Computed values

Task: estimate the DFT (r2SCAN) result for ordered Hf₀.₈₇₅Ti₀.₁₂₅O₂ in P1.
Answer: phonon cutoff frequency 801 cm-1, zone-center wavenumber νLO of the highest longitudinal mode 801 cm-1, average phonon wavenumber 370 cm-1, Debye temperature from the mean phonon frequency 709 K, largest frequency gap in the phonon band structure 0 cm-1 and zero-point energy (ZPE) 68.8 meV/atom

Task: estimate the DFT (r2SCAN) result for GaCa₃N₃ in Cmcm.
Answer: phonon cutoff frequency 689 cm-1, zone-center wavenumber νLO of the highest longitudinal mode 689 cm-1, average phonon wavenumber 301 cm-1, Debye temperature from the mean phonon frequency 577 K, largest frequency gap in the phonon band structure 21 cm-1 and zero-point energy (ZPE) 56.0 meV/atom

Q: What does DFT (r2SCAN) give for Na2Cd(SO4)2·2H2O in P21/c?
A: The phonon cutoff frequency is 3399 cm-1, the average phonon wavenumber is 704 cm-1, the Debye temperature from the mean phonon frequency is 1351 K, the largest frequency gap in the phonon band structure is 1599 cm-1, the zero-point energy (ZPE) is 131.0 meV/atom and the cv at 298 K is 0.738 kJ/(kg K).

Q: What does DFT (r2SCAN) give for InLaO in P4/nmm?
A: The phonon cutoff frequency is 511 cm-1.

Q: What does DFT (r2SCAN) give for CdMgGe₂P₄ in I-4?
A: The phonon cutoff frequency is 404 cm-1, the zone-center wavenumber νLO of the highest longitudinal mode is 404 cm-1, the average phonon wavenumber is 238 cm-1, the Debye temperature from the mean phonon frequency is 457 K, the largest frequency gap in the phonon band structure is 24 cm-1 and the zero-point energy (ZPE) is 44.3 meV/atom.

Q: What does DFT (r2SCAN) give for Co₅B₁₆ in Pmma?
A: The phonon cutoff frequency is 1090 cm-1, the average phonon wavenumber is 545 cm-1, the Debye temperature from the mean phonon frequency is 1045 K, the largest frequency gap in the phonon band structure is 76 cm-1, the zero-point energy (ZPE) is 101.3 meV/atom and the cv at 298 K is 0.661 kJ/(kg K).

Task: estimate the r2SCAN+U result for NiV₂O₁₀P₂ in P2₁/c.
Answer: phonon cutoff frequency 1221 cm-1, zone-center wavenumber νLO of the highest longitudinal mode 1220 cm-1, average phonon wavenumber 485 cm-1, Debye temperature from the mean phonon frequency 930 K, largest frequency gap in the phonon band structure 149 cm-1 and zero-point energy (ZPE) 90.2 meV/atom

Task: estimate the DFT (r2SCAN) result for Cu₃P₂O₈ in P-1.
Answer: phonon cutoff frequency 1168 cm-1, zone-center wavenumber νLO of the highest longitudinal mode 1168 cm-1, average phonon wavenumber 463 cm-1, Debye temperature from the mean phonon frequency 888 K, largest frequency gap in the phonon band structure 226 cm-1 and zero-point energy (ZPE) 86.1 meV/atom

Task: estimate the DFT (r2SCAN) result for AgKO in I4/mmm.
Answer: phonon cutoff frequency 547 cm-1, zone-center wavenumber νLO of the highest longitudinal mode 547 cm-1, average phonon wavenumber 206 cm-1, Debye temperature from the mean phonon frequency 396 K, largest frequency gap in the phonon band structure 131 cm-1 and zero-point energy (ZPE) 38.4 meV/atom

Q: What does DFT (r2SCAN) give for MgBiO₃ in Pnma (remark: has imaginary modes; may be too low, without LO-TO splitting)?
A: The phonon cutoff frequency is 542 cm-1.

Q: What does DFT (r2SCAN) give for LaPO₄ in P2₁/c?
A: The phonon cutoff frequency is 1162 cm-1, the zone-center wavenumber νLO of the highest longitudinal mode is 1162 cm-1, the average phonon wavenumber is 458 cm-1, the Debye temperature from the mean phonon frequency is 879 K, the largest frequency gap in the phonon band structure is 307 cm-1 and the zero-point energy (ZPE) is 85.3 meV/atom.

Q: What does DFT (r2SCAN) give for Zn₃Mg₂SeS₄ in I-4m2?
A: The phonon cutoff frequency is 406 cm-1, the zone-center wavenumber νLO of the highest longitudinal mode is 406 cm-1, the average phonon wavenumber is 215 cm-1, the Debye temperature from the mean phonon frequency is 412 K and the zero-point energy (ZPE) is 40.0 meV/atom.